At the DFT (PBEsol) level, GaInSbAs (Pm, monoclinic) shows an energy of formation of -0.13 eV/atom.
According to r2SCAN+rVV10, Bi$_2$ZnLa (I4/mmm, tetragonal) has an interband ε2 (3 eV) of 19 and an interband ε2 (5 eV) of 6.1.
According to r2SCAN+U, MoGaMnO$_6$ (P4$_2$nm, tetragonal) has a mean electron mass of 2.80 m_e.
At the SCAN level, GaAu$_2$Mg (P6$_3$/mmc, hexagonal) shows a density of states within about 0.2 eV of the Fermi level of 0.206 states/eV per atom.